compound; space group; method; result
N4NbRu2Ta; P3m1; r2SCAN; unit cell volume (8 atoms) 100.2 Å³
O5TiW; I4mm; vdW-DF-cx; unit cell volume (14 atoms) 244.1 Å³
AuTa; P4/nmm; LDA; "unit cell volume 67.79 Å³; number of atoms in the cell 4"
AlN3Sc2; P-3m1; r2SCAN; "unit cell volume (6 atoms) 62.35 Å³; volume per atom 10.39 Å³"
La3Ni3Zn; Cmcm; r2SCAN+rVV10; unit cell volume (28 atoms) 578.5 Å³
AgAl4Cu3Mg4; P2/m; EAM (force field); "unit cell volume (12 atoms) 207.6 Å³; volume per atom 17.30 Å³"
AgAl; R-3m; PBEsol; unit cell volume (hexagonal axes, Z = 3) 97.26 Å³
AgBeCuSnTe4; I-4; PBEsol; "unit cell volume (16 atoms) 443.7 Å³; volume per atom 27.73 Å³"
CoMgNi; Amm2; r2SCAN; "unit cell volume (Z = 8) 311.8 Å³; volume per atom 12.99 Å³"
chalcopyrite copper gallium telluride; I-42d; r2SCAN; "unit cell volume 437.3 Å³; number of atoms in the cell 16"
HfO4Sn; Pmn21; PET-OMAD-S (machine-learned potential); unit cell volume (12 atoms) 147.3 Å³
LiAcTeF2; R-3m; HSE06; "unit cell volume (hexagonal axes, Z = 6) 611.4 Å³; volume per atom 20.38 Å³"
Sc2In2S; R-3m; HSE06; unit cell volume (hexagonal axes, 15 atoms) 337.4 Å³
lithium manganese oxide; Imma; r2SCAN+rVV10; unit cell volume (Z = 4) 275.5 Å³
1T-zirconium disulfide; -; PBEsol; "unit cell volume 67.08 Å³; number of atoms in the cell 3; volume per atom 22.36 Å³"
CoNiPd; P3m1; MACE-MPA-0 (machine-learned potential); "unit cell volume (3 atoms) 38.02 Å³; volume per atom 12.67 Å³"
Ag2CrO6Re; R-3; r2SCAN+U; "unit cell volume (hexagonal axes) 333.9 Å³; number of formula units Z 3"
indium phosphate; P3121; MACE-MPA-0 (machine-learned potential); unit cell volume (Z = 3) 278.1 Å³
NaCl-type ytterbium arsenide; -; optB86b-vdW; "unit cell volume 189.8 Å³; number of formula units Z 4; volume per atom 23.73 Å³"
YTaO4; P-4m2; PBEsol; "unit cell volume 67.22 Å³; number of atoms in the cell 6"
zinc selenide; -; TPSS; "unit cell volume (Z = 4) 184.8 Å³; volume per atom 23.10 Å³"
K8Pb; I4/mmm; r2SCAN; "unit cell volume 1115 Å³; number of formula units Z 2"
ordered Hf0.5Zr0.5O2; Pban; PBE; "unit cell volume (12 atoms) 136.6 Å³; volume per atom 11.39 Å³"
GdInPt2; P63/mmc; MACE-MPA-0 (machine-learned potential); "unit cell volume 166.8 Å³; number of formula units Z 2; volume per atom 20.85 Å³"
Au8Ag3; C2/m; PET-MAD-S 1.6 (machine-learned potential); unit cell volume (22 atoms) 389.8 Å³
Cl8Li6Ni; Fm-3m; r2SCAN+U; unit cell volume (Z = 4) 1062 Å³
PdTi2; Cmcm; r2SCAN; unit cell volume (12 atoms) 193.3 Å³
AlPBr4Cl4; P-4m2; r2SCAN; unit cell volume (10 atoms) 316.6 Å³
Ni5Ta; Cmmm; HSE12s; "unit cell volume (Z = 2) 136.4 Å³; volume per atom 11.37 Å³"
Al3SbAs2; P3m1; PET-OMAD-S+D3(BJ) (machine-learned potential); "unit cell volume 289.4 Å³; number of formula units Z 2"
Cl7FeS; P1; r2SCAN+D3(BJ); "unit cell volume 468.4 Å³; number of formula units Z 2; volume per atom 26.02 Å³"
Rb; Im-3m; PET-OMAD-S (machine-learned potential); "unit cell volume 169.0 Å³; number of atoms in the cell 2"